First-principles data

[GGA-PBEsol] Sr2TlInCl2Br4 in Pm: bulk modulus K = 13 GPa
[HSE] Fr2AsOF5 in I4mm, -2.4% [110] uniaxial strain: V/N = 22 Å³/atom
[HSE] LaTiTaO6 in Pna21: computed energy gap = 4.6 eV
[r²SCAN] Ba2Sm2Fe4O11 in P4/mmm: density ρ = 6.75 g/cm^3, energy above the convex hull of competing phases = 40 meV per atom
[r2SCAN+rVV10] Rb2Hg3Br8 in C2/m: electron effective mass at 24° from [101] = 0.47 mₑ, electron effective mass along b = 0.61 mₑ, electron effective mass at 25° from [10−1] = 0.66 mₑ
[r2SCAN with HSE06 band edges] VRh3 deposited on GaN (000-1) (remark: this method failed its lab check): n-type SBH = 1.00 eV, p-type SBH = 2.16 eV
[r2SCAN+rVV10] Sn3GeS4 in Pm: energy of the nonpolar reference structure relative to the polar phase = 241 meV per atom
[r2SCAN+U] Cu2NiO4 in C2/c: bulk modulus K = 147 GPa